First-principles data

Compound, Space group, System, Functional, Result
barium scandium titanium oxide Ba2ScTiO6, Fm-3m, -, PET-OMAD-S (machine-learned potential), lowest optical phonon at the zone centre (negative if imaginary) 114.7 cm⁻¹; mean linear thermal expansion coefficient at 300 K 9.110 10⁻⁶/K; mean Grüneisen parameter at 300 K 1.494; heat capacity at constant pressure at 300 K 214.9 J/(mol K); entropy at 298.15 K 240.1 J/(mol K)
Co2NiTe6, P-31m, -, PBEsol+DMFT, electronic heat capacity coefficient γ 12.042 mJ/(mol K²)
Ca-Ag-Al compound CaAg4Al8, I4/mmm, -, DFT (r2SCAN), energy above hull 28 meV/atom; cohesive energy 3.38 eV/atom; states at Fermi level 0.24 per eV per atom; unenhanced Sommerfeld coefficient 7.4 mJ/(mol K²); density 5.00 g/cm³
Cr-Ni-Rh compound Cr2NiRh6, C2/m, -, DFT (r2SCAN), energy above hull 64 meV/atom; cohesive energy 4.99 eV/atom; states at Fermi level 0.93 per eV per atom; unenhanced Sommerfeld coefficient 19.62 mJ/(mol K²); density 10.78 g/cm³
Cs4PbCl6, R-3c, -, "r2SCAN+rVV10, quasi-harmonic to first order, at constant pressure, with the electrons' part, if any", heat capacity at constant pressure at 300 K by r2SCAN 282 J/(mol K)
francium rubidium mercury fluoride Fr4RbHg3F12, Im-3m, -, DFT (r2SCAN), energy above hull 0.0 meV/atom; states at Fermi level 0.26 per eV per atom; unenhanced Sommerfeld coefficient 12.2 mJ/(mol K²); density 7.16 g/cm³; formation energy with spin-orbit coupling -2.254 eV/atom
NbSbO5, C2/c, -, DFT (r2SCAN), vibrational entropy (50 K) 7.0 J/(mol K); vibrational entropy (100 K) 28.7 J/(mol K); vibrational entropy (200 K) 79.8 J/(mol K); vibrational entropy (298 K) 125.3 J/(mol K); vibrational entropy (600 K) 226.8 J/(mol K); vibrational entropy (1000 K) 310.8 J/(mol K)
VMoPt4, P4/mmm, -, DFT (r2SCAN), energy above hull 26 meV/atom; cohesive energy 5.98 eV/atom; states at Fermi level 0.63 per eV per atom; unenhanced Sommerfeld coefficient 8.88 mJ/(mol K²); density 17.2 g/cm³; formation energy with spin-orbit coupling -0.457 eV/atom
thallium niobium selenide Tl3NbSe4, I-43m, -, r2SCAN+rVV10, isochoric heat capacity (50 K) 124.0 J/(mol K); isochoric heat capacity (100 K) 162.4 J/(mol K); isochoric heat capacity (200 K) 185.6 J/(mol K); isochoric heat capacity (298 K) 192.8 J/(mol K); isochoric heat capacity (600 K) 197.6 J/(mol K); isochoric heat capacity (1000 K) 199.2 J/(mol K)
Ti-Ta-Co compound Ti4TaCo, Cmmm, -, DFT (r2SCAN), energy above hull 94 meV/atom; cohesive energy 5.28 eV/atom; states at Fermi level 1.00 per eV per atom; unenhanced Sommerfeld coefficient 14.16 mJ/(mol K²); density 7.42 g/cm³; formation energy with spin-orbit coupling -0.047 eV/atom
AgCrZrS4, Imma, -, DFT (r2SCAN), isochoric heat capacity (50 K) 42.0 J/(mol K); isochoric heat capacity (100 K) 90.3 J/(mol K); isochoric heat capacity (200 K) 141.4 J/(mol K); isochoric heat capacity (298 K) 158.2 J/(mol K); isochoric heat capacity (600 K) 170.1 J/(mol K); isochoric heat capacity (1000 K) 172.9 J/(mol K)
lanthanum vanadium tungsten nitride La2VWN4, P4/mmm, "m/n superlattice, m = 1, n = 1", PBEsol+DMFT, electronic heat capacity coefficient γ 9.944 mJ/(mol K²)
Fe7Re6, R-3m, -, PBEsol+DMFT, electronic heat capacity coefficient γ 69.99 mJ/(mol K²)
tantalum niobium gallium carbide Ta4Nb2Ga3C3, C2/c, -, DFT (r2SCAN), energy above hull 6 meV/atom; cohesive energy 6.93 eV/atom; states at Fermi level 0.39 per eV per atom; unenhanced Sommerfeld coefficient 11.2 mJ/(mol K²); density 11.2 g/cm³; formation energy with spin-orbit coupling -0.591 eV/atom
niobium arsenide Nb5As4, I4/m, -, DFT (r2SCAN), energy above hull 30 meV/atom; cohesive energy 5.56 eV/atom; states at Fermi level 0.34 per eV per atom; unenhanced Sommerfeld coefficient 7.20 mJ/(mol K²); density 7.46 g/cm³
silver rhodium fluoride AgRhF5, C2/c, -, DFT (r2SCAN), energy above hull 7 meV/atom; cohesive energy 3.42 eV/atom; states at Fermi level 0.31 per eV per atom; unenhanced Sommerfeld coefficient 5.11 mJ/(mol K²); density 5.20 g/cm³